Calculated properties

Compound, Space group, System, Method, Substitution energy [eV]
monoclinic F₂NaO₂V, #4, "Ti-on-vanadium substitution (Ti_{V}), 1-in-4 replacement", r2SCAN, 0.27
stishovite (SiO2), P42/mnm, "Be substituting for Si, 1 in 16", r²SCAN+D3(BJ), 5.84